- HfNbMo4 in C2/m: r²SCAN unit cell volume 201.4 Å³, number of formula units Z 2